{"formula": "CaFeNiSi2", "sg": "I-4m2, no. 119", "xc": "r²SCAN", "conventional cell volume (Z = 2) [Å³]": 149.7}